Simulation summary

BiAuO2 (P21/m), at 300 K by r2SCAN+rVV10 → a-axis lattice thermal conductivity 6.2 W m⁻¹ K⁻¹, κph ∥ b 5.4 W m⁻¹ K⁻¹, κL along c 3.8 W m⁻¹ K⁻¹
Ga2AlSb3 (I-4m2), at 300 K by r2SCAN+rVV10 → κL 37 W m⁻¹ K⁻¹, phonon thermal conductivity of the isotopically pure crystal 37 W m⁻¹ K⁻¹, lattice thermal conductivity κL for 100 nm grains 8.3 W m⁻¹ K⁻¹, lattice contribution to the thermal diffusivity 27 mm²/s, heat capacity at constant volume (Cv) 1.35 MJ/(m³ K), mode-heat-capacity-weighted average anharmonic linewidth as a percentage of frequency 0.46